DFT results

Calculations on a RbAgH₃(301) slab [I4/mmm] with r2SCAN+rVV10 yield a surface energy of 0.38 J/m².
Calculations on a SmAuGa(210) slab [Pnma] with r²SCAN (remark: perhaps lowered by a distortion) yield a surface energy of 1.15 J/m².